First-principles data

Within r²SCAN, niobium indium carbide in P3̄m1 is found to have a volume of the unit cell of 129.3 Å³ and a number of formula units Z of 2.
ScMgNiZn in F4̄3m was studied in r²SCAN, where its cell volume equals 256.3 Å³ and its number of atoms in the cell equals 16.
MgY₂Au in P4/mmm was studied in HSE, where its unit cell volume equals 100.2 Å³ and its number of formula units Z equals 1.
WC₂ in R3̄m was studied in r2SCAN+SOC, where its unit cell volume (hexagonal axes, Z = 3) equals 76.96 Å³.
NaSrSb in F4̄3m was studied in GGA-PBEsol, where its unit-cell volume equals 432.3 Å³, its number of formula units Z equals 4 and its volume per atom equals 36.03 Å³.
Within HSE, FeB-type titanium monosilicide is found to have a cell volume V of 116.5 Å³, a number of atoms in the cell of 8 and a volume per atom of 14.56 Å³.
Within r2SCAN+U, SrLa₂Co₂O₆ in C2/m is found to have a cell volume (Z = 2) of 305.1 Å³ and a volume per atom of 13.87 Å³.
Within DFT-LDA, ScPt₂Zn in P4/mmm is found to have a volume of the conventional unit cell of 60.59 Å³, a number of atoms in the cell of 4 and a volume per atom of 15.15 Å³.
Within vdW-DF-cx, TaCo₃ in P6₃/mmc is found to have a unit-cell volume of 93.32 Å³ and a number of formula units Z of 2.
Within GGA-PBEsol, CoPt₃Cu₄ in P1̄ is found to have a unit cell volume (Z = 1) of 103.0 Å³.
Sr₂ZrRuO₆ in I4/m was studied in MACE-MPA-0 (machine-learned potential), where its volume of the unit cell equals 269.6 Å³ and its number of formula units Z equals 2.
Within Stillinger-Weber (force field), Hg3Zn3Se3TeS2 in P31m is found to have a cell volume (12 atoms) of 302.1 Å³.